r2SCAN run on Be₂PbP₂ [#164] finished: unit cell volume = 85.68 Å³, number of atoms in the cell = 5
GFN1-xTB (tight binding) run on BN [P-6m2] finished: unit cell volume (4 atoms) = 37.04 Å³
r2SCAN run on Al₂₀InGd₁₁O₄₈ [#22] finished: unit cell volume = 3533 Å³, number of formula units Z = 4, volume per atom = 11.04 Å³
rev-vdW-DF2 run on TeAsBr [#11] finished: unit cell volume = 176.1 Å³, number of atoms in the cell = 6
r2SCAN run on ZnSrAs₂O₇ [#14] finished: unit cell volume (Z = 4) = 605.0 Å³
r2SCAN+rVV10 run on KNbH2Cl8 [P-1] finished: unit cell volume (12 atoms) = 287.4 Å³
PBEsol run on Pb₂LaNaO₆ [#38] finished: unit cell volume (Z = 2) = 301.6 Å³, volume per atom = 15.08 Å³
SevenNet-0 (machine-learned potential) run on Ge₂Bi₂SeSTe₃ [#8] finished: unit cell volume (Z = 2) = 562.1 Å³, volume per atom = 31.23 Å³
PBE run on Sn₅Ir₉B₄ [#189] finished: unit cell volume = 284.8 Å³, number of formula units Z = 1
r2SCAN run on L12 Zn₃Nb [#221] finished: unit cell volume = 59.36 Å³, number of formula units Z = 1
r2SCAN run on ZrCa₂F₈ [#121] finished: unit cell volume = 303.4 Å³, number of atoms in the cell = 22
r2SCAN run on Bi₂Y₃LaSr₂Se₁₂ [#7] finished: unit cell volume (40 atoms) = 1151 Å³
r2SCAN run on K2Ca2NF3 [R-3m] finished: unit cell volume (hexagonal axes, 24 atoms) = 402.2 Å³, volume per atom = 16.76 Å³
r2SCAN run on InAl3N4 [P3m1] finished: unit cell volume = 92.98 Å³, number of formula units Z = 1
PBEsol run on Be₂BaP₂ [#139] finished: unit cell volume = 174.2 Å³, number of formula units Z = 2
r2SCAN+U+rVV10 run on Ti₃Cu₂O₈ [#12] finished: unit cell volume = 281.3 Å³, number of atoms in the cell = 26